When ScHfN2 [P63/mmc, no. 194] is calculated with r²SCAN, the unit cell volume is 92.51 Å³ and the number of formula units Z is 2. We ran LDA on Ta3V2Si3B [P63/mcm, no. 193] and found that its unit cell volume is 234.4 Å³, its number of formula units Z is 2 and its volume per atom is 13.02 Å³. We ran r2SCAN+rVV10 on LaNiI [P63/mmc] and found that its unit cell volume (12 atoms) is 350.8 Å³. We ran r²SCAN on TiMnAl2 [P4/mmm] and found that its unit cell volume is 59.76 Å³ and its number of formula units Z is 1. We ran r2SCAN+rVV10 on CdMg3Zn4Se8 [P3m1, no. 156] and found that its unit cell volume (16 atoms) is 391.3 Å³ and its volume per atom is 24.46 Å³. When CaCdF4 [R-3m, no. 166] is calculated with PET-OMat-S (machine-learned potential), the unit cell volume (hexagonal axes) is 250.3 Å³, the number of formula units Z is 3 and the volume per atom is 13.90 Å³. We ran LDA on AlB2-type ZrB2 [P6/mmm] and found that its unit cell volume is 29.69 Å³ and its number of atoms in the cell is 3. When Sc2SnTe4 [Pnma, no. 62] is calculated with HSE06, the unit cell volume (Z = 4) is 851.2 Å³. When Na3ReO4(OH)2 [P21/m, no. 11] is calculated with r²SCAN, the unit cell volume (Z = 2) is 275.8 Å³. When KFePtO4 [Pmmn, no. 59] is calculated with r2SCAN+U, the unit cell volume is 407.1 Å³ and the number of atoms in the cell is 28. We ran r²SCAN on NaHTe [P21/m] and found that its unit cell volume is 144.7 Å³ and its number of formula units Z is 2. We ran revPBE on Lu2Ru3Si5 [Ibam, no. 72] and found that its unit cell volume (Z = 4) is 649.7 Å³ and its volume per atom is 16.24 Å³. When Zn4Cu3 [I4/mmm, no. 139] is calculated with r²SCAN, the unit cell volume is 178.0 Å³ and the number of formula units Z is 2. We ran PET-OMAD-S (machine-learned potential) on KAgC2 [P42/mmc, no. 131] and found that its unit cell volume is 196.8 Å³, its number of formula units Z is 2 and its volume per atom is 24.59 Å³. When CuTa3S6 [Cm, no. 8] is calculated with r²SCAN, the unit cell volume is 733.6 Å³ and the number of formula units Z is 4. We ran HSE06 on Na2S7 [Pbcn, no. 60] and found that its unit cell volume (Z = 4) is 991.8 Å³. We ran r²SCAN on MgRh2Se4 [Fd-3m, no. 227] and found that its unit cell volume is 1198 Å³ and its number of atoms in the cell is 56. When W2MoB6 [Cmcm, no. 63] is calculated with r²SCAN, the unit cell volume is 343.1 Å³ and the number of formula units Z is 4. When HfSnS2Se2 [P3m1, no. 156] is calculated with r2SCAN+D3(BJ), the unit cell volume (6 atoms) is 145.3 Å³. We ran PBE on zinc-blende GaN [F-43m] and found that its unit cell volume (8 atoms) is 94.15 Å³. When Ca4Cu3NiSi8 [C2/m, no. 12] is calculated with HISS, the unit cell volume is 579.9 Å³ and the number of formula units Z is 2. We ran LAK on TiGeO4 [Cm, no. 8] and found that its unit cell volume is 278.7 Å³ and its number of formula units Z is 4. We ran HSEsol on AgMg2AlTe4 [I-42m] and found that its unit cell volume is 502.7 Å³ and its number of formula units Z is 2. When HfTiNi2Si8 [P2/m] is calculated with HSE06, the unit cell volume is 179.1 Å³ and the number of atoms in the cell is 12.